According to DFT-HSE06, fluorine at the oxygen position in non-crystalline Zr0.1818Al0.1818O0.6364 (site-averaged) (remark: this method failed its lab check; a learned potential made the glass; the carrier often lies away from the defect) has a donor level (+1/0) above E_v of 4.42 eV, a donor level (+1/0) below E_c of 0.85 eV, an acceptor level (0/-1) above E_v of 4.81 eV, an acceptor level (0/-1) below E_c of 0.46 eV, a transition level (+1/-1) above E_v of 4.62 eV and a transition level (+1/-1) below E_c of 0.65 eV. At the DFT-HSE06 level, interstitial H in delafossite CuRhO2 (space group R-3m) (remark: further charges may be stable) shows a donor level (+1/0) above E_v of 0.64 eV and a donor level (+1/0) below E_c of 1.61 eV. At the DFT-HSE06 level, praseodymium at the strontium position in Ruddlesden-Popper Sr2TiO4 (remark: 4f levels left out) shows a donor level (+1/0) above E_v of 3.52 eV and a donor level (+1/0) below E_c of 0.00 eV. According to r2SCAN with HSE06 band edges, Te on Ba's site in Ba2P2TeO9 (space group P-1) (site 2i at 0.37 0.81 0.42) has a double donor level (+2/+1) above E_v of 2.55 eV, a double donor level (+2/+1) below E_c of 2.61 eV, a donor level (+1/0) above E_v of 2.63 eV, a donor level (+1/0) below E_c of 2.53 eV, an acceptor level (0/-1) above E_v of 3.58 eV and an acceptor level (0/-1) below E_c of 1.58 eV. At the DD-RSH-CAM level, an oxygen vacancy in C6H7NO2S (space group Pc, No. 7) (Wyckoff position 2a (0.67, 0.15, 0.26)) shows a donor level (+1/0) above E_v of 0.55 eV and a donor level (+1/0) below E_c of 6.04 eV. According to r2SCAN with HSE06 band edges, a sulfur vacancy in HgZnS2 (space group Cm, No. 8) (Wyckoff position 2a (0.44, 0, 0.78)) has a transition level (+2/0) above E_v of 0.78 eV and a transition level (+2/0) below E_c of 0.74 eV. According to DFT-r2SCAN, the complex formed by yttrium at the hafnium position and hydrogen at an interstitial site in monoclinic HfO2 has a transition level (0/-2) above E_v of 3.48 eV. At the r2SCAN with HSE06 band edges level, interstitial O in LaNbO4 (space group I41/a) shows a double donor level (+2/+1) above E_v of 0.73 eV, a double donor level (+2/+1) below E_c of 5.04 eV, a donor level (+1/0) above E_v of 1.13 eV, a donor level (+1/0) below E_c of 4.65 eV, a transition level (0/-2) above E_v of 2.49 eV and a transition level (0/-2) below E_c of 3.28 eV. According to r2SCAN with HSE06 band edges, a hafnium-on-barium antisite defect in Ba2HfTiO6 (space group P4mm, No. 99) (remark: further charges may be stable) has a double donor level (+2/+1) above E_v of 3.56 eV. According to r2SCAN with HSE06 band edges, a zinc-on-arsenic antisite defect in Zn4O(AsO4)2 (space group P21/c, No. 14) (on the 4e position, fractional coordinates 0.34, 0.5, 0.73) has a double donor level (+2/+1) above E_v of 0.37 eV, a double donor level (+2/+1) below E_c of 3.43 eV, a donor level (+1/0) above E_v of 0.60 eV, a donor level (+1/0) below E_c of 3.20 eV, a triple acceptor level (-2/-3) above E_v of 2.15 eV and a triple acceptor level (-2/-3) below E_c of 1.65 eV. At the DD-RSH-CAM level, a native copper interstitial in delafossite YCuO2 (space group R-3m, No. 166) shows a donor level (+1/0) above E_v of 3.36 eV, a donor level (+1/0) below E_c of 1.64 eV, an acceptor level (0/-1) above E_v of 4.23 eV and an acceptor level (0/-1) below E_c of 0.76 eV. At the DD-RSH-CAM level, hydrogen at an interstitial site in Sr5Ge2N6 (space group C2/c, No. 15) shows a transition level (+1/-1) above E_v of 2.59 eV and a transition level (+1/-1) below E_c of 0.44 eV.